Computed values

With r2SCAN, we obtain for Cs3RbGd4Se8 (R-3m) a unit cell volume (hexagonal axes) of 1580 Å³ and a number of formula units Z of 3.
Calculations on Sn2TeSe6 (P-31m) with rev-vdW-DF2 yield a unit cell volume (Z = 1) of 241.5 Å³.
Calculations on LaGaO2 (R-3m) with r2SCAN yield a unit cell volume (hexagonal axes) of 428.6 Å³ and a number of atoms in the cell of 24.
Calculations on TiTa (Pmmn) with r2SCAN yield a unit cell volume of 71.22 Å³ and a number of formula units Z of 2.
Calculations on Cd2Mg3ZnO6 (P1) with MACE-MPA-0 (machine-learned potential) yield a unit cell volume of 163.9 Å³ and a number of formula units Z of 1.
With SevenNet-0+D3(BJ) (machine-learned potential), we obtain for KNO2 (C2) a unit cell volume of 150.1 Å³ and a number of formula units Z of 2.
With rVV10, we obtain for Sn2STe3 (P-3m1) a unit cell volume (12 atoms) of 378.1 Å³.
With r2SCAN, we obtain for K2Fe3Se4 (Ibam) a unit cell volume (36 atoms) of 866.9 Å³ and a volume per atom of 24.08 Å³.
Calculations on TiW2CN2 (P3m1) with BEEF-vdW yield a unit cell volume (Z = 1) of 62.06 Å³.
With PET-OMat-S (machine-learned potential), we obtain for K2CdGeSe3S (Cm) a unit cell volume of 454.0 Å³ and a number of atoms in the cell of 16.
With r2SCAN, we obtain for InGaMgSe4 (R3m) a unit cell volume (hexagonal axes, Z = 3) of 544.0 Å³.
Calculations on SnZrBr6 (R-3) with HSE06 yield a unit cell volume (hexagonal axes, Z = 3) of 807.6 Å³ and a volume per atom of 33.65 Å³.
Calculations on CdTiO3 (R3c) with MACE-MPA-0+D3(BJ) (machine-learned potential) yield a unit cell volume (hexagonal axes, 30 atoms) of 343.0 Å³.
Calculations on K2ThF6 (P-62m) with r2SCAN yield a unit cell volume of 142.3 Å³, a number of atoms in the cell of 9 and a volume per atom of 15.81 Å³.
With r²SCAN+rVV10, we obtain for PtUSe4 (P2/m) a unit cell volume (Z = 1) of 147.2 Å³.
Calculations on Ba3FeUSe6 (R-3c) with r²SCAN+rVV10 yield a unit cell volume (hexagonal axes, Z = 6) of 1888 Å³.
With PBEsol, we obtain for B2 ScCu (Pm-3m) a unit cell volume (Z = 1) of 33.15 Å³.
With PET-MAD-S 1.6 (machine-learned potential), we obtain for HfZn3AlGa2 (C2/c) a unit cell volume of 498.3 Å³, a number of atoms in the cell of 28 and a volume per atom of 17.80 Å³.
Calculations on HfGe (P63/mmc) with PET-MAD-S 1.6 (machine-learned potential) (remark: doubtful: it relaxed to a cell whose proportions differ from the given one's by over 8%) yield a unit cell volume of 81.61 Å³ and a number of formula units Z of 2.
With MACE-MPA-0 (machine-learned potential), we obtain for GdAlO3 (C2/m) a unit cell volume (Z = 4) of 265.4 Å³.
Calculations on InVP2Br2 (P-6m2) with LDA yield a unit cell volume (6 atoms) of 130.9 Å³.
With PBEsol, we obtain for Na2TlGaSe6 (Cm) a unit cell volume (Z = 2) of 505.6 Å³.
With r2SCAN, we obtain for La3Ni6Si2 (Im-3m) a unit cell volume (44 atoms) of 724.7 Å³.
Calculations on TiWPtCu (Pm) with PBEsol yield a unit cell volume of 116.0 Å³ and a number of formula units Z of 2.